Computed values

* type-I clathrate K₄Si₂₃: BEEF-vdW cell volume V (54 atoms) 1105 Å³
* Cu₂LiP₂Sm [P-3m1, No. 164]: r2SCAN cell volume V 92.28 Å³, number of atoms in the cell 6, volume per atom 15.38 Å³
* Ca₇Ni₂Si [P-6m2, No. 187]: r2SCAN cell volume V 657.2 Å³, number of formula units Z 2
* ordered Zr₀.₅Ti₀.₅O₂ [P-4m2, No. 115]: LDA cell volume V (6 atoms) 60.52 Å³, volume per atom 10.09 Å³
* Al₂AsGaP₂ [Imm2, No. 44]: PET-OMAD-S (machine-learned potential) cell volume V 253.8 Å³, number of atoms in the cell 12
* Br₆CaCs₂Sr [C2/m, No. 12]: optB86b-vdW cell volume V 762.2 Å³, number of formula units Z 2
* C₁₆H₆F₄N₂O₂ [P2₁/c, No. 14]: PET-OMat-S+D3(BJ) (machine-learned potential) cell volume V (Z = 2) 627.0 Å³, volume per atom 10.45 Å³
* Sn4Se3S [Cm]: r²SCAN+rVV10 cell volume V 419.6 Å³, number of formula units Z 2